MEAM (force field) predicts that rock-salt aluminium nitride (biaxially strained by -1.5% in the (111) plane) has an elastic strain energy of 8.988 meV/atom and a mean in-plane normal stress in the tension-positive convention of -11.66 GPa.
r2SCAN meta-GGA predicts that W₄MoCr in P4/mmm has a formation energy of 0.08 eV atom⁻¹.
r2SCAN meta-GGA gives La2Rh4Ge3Si in P-4m2 a plasma frequency of 4.04 eV, an RMS Fermi velocity of 4.34 ×10⁵ m/s, a product of electrical resistivity ρ and carrier mean free path λ of 13.9 ×10⁻¹⁶ Ω m², a lowest plasma frequency ω_p of 2.32 eV, a maximum plasma frequency of 4.67 eV and a ρλ product along the best axis of 10.6 ×10⁻¹⁶ Ω m².
r2SCAN meta-GGA predicts that Pd₅Ge in Cmmm has an incompressibility of 177 GPa.